## tetragonal GaAgTe2 (I-42d)
r2SCAN results
mass per unit volume: 5.85 g/cc
energy above the lowest-energy combination of other phases: -42 meV atom⁻¹
atomization energy per atom: 2.90 eV per atom
lab value: density = 6.05 g/cm³ (chalcopyrite, X-ray), cohesive energy = 2.81 eV per atom (heat of atomization)

## orthorhombic InCd2KSe2S2 (Fmm2)
PET-OMat-S+D3(BJ) (machine-learned potential) results
remark: without LO-TO splitting
highest Γ-point phonon frequency: 325 cm^-1

## orthorhombic Ga2Cu3Sr (Cmcm)
r2SCAN results
elastic modulus c44: 48.5 GPa
elastic modulus c55: 30.2 GPa
elastic modulus c66: 29.1 GPa

## cubic Pd2P (Fm-3m)
HSE06 results
electronic density of states near the Fermi level (within about 0.2 eV): 0.503 states/eV per atom
Fermi velocity averaged over the Fermi surface: 7.888 10⁵ m/s

## orthorhombic Cd2SiAs4 (Pnma), Te-on-As substitution, Wyckoff position 4c at (0.1, 0.25, 0.96)
HSE06 results
remark: further charges may be stable
(0/+) donor level above the valence band: 0.76 eV
(0/+) donor level below the conduction band: 0.02 eV

## trigonal Sn3Ge8C (P3m1)
r2SCAN results
lowest optical phonon frequency at Γ (imaginary shown as negative): 31.00 cm^-1

## orthorhombic Rh2PtTe2 (Ibam)
r2SCAN results
volume-normalised absorption cross-section of a small spherical particle in water over 400–700 nm: 15 μm²/μm³
volume-normalised absorption cross-section of a small spherical particle in water over 700–1350 nm: 4.4 μm²/μm³

## K2CdSb2 (C2/m)
HSE06 results
calculated fundamental gap including spin–orbit effects: 0.00 eV

## titanium (0001)/ML palladium diselenide junction
r2SCAN+rVV10 results
remark: the sheet didn't stay whole
energy per unit area to separate the interface into unrelaxed slabs: 5.18 J/m²
interfacial spacing: 2.02 Å
contact work function: 4.64 eV
change in E_vac after adding the 2D layer: 0.542 eV

## tetragonal Ir2NbTaCa (I-4m2)
r2SCAN results
calculated fundamental gap including spin–orbit effects: 0.00 eV

## orthorhombic AlFe2La (Pmma)
r2SCAN results
principal EFG component Vzz at the La site: 0.75 ×10²¹ V/m²
electric field gradient asymmetry η at the lanthanum nucleus: 0.44
modulus of the lanthanum nuclear quadrupole coupling e²Qq/h: 3.73 MHz
maximum lanthanum nuclear quadrupole resonance (NQR) frequency: 0.784 MHz
principal EFG component Vzz at the Al site: 1.08 ×10²¹ V/m²
electric field gradient asymmetry η at the aluminum nucleus: 0.42

## tetragonal Co2Sr5N4 (P4/ncc)
r2SCAN results
formation energy from the elements: -0.7 eV per atom